At the derived from HSE06, and from the study of self-trapping (r2SCAN+rVV10, with the carrier's self-interaction removed), with any spin-orbit correction level, white P in P-1 shows a calculated band gap, with any spin-orbit shift, less the depth of the self-trapped hole's level of 3.35 eV.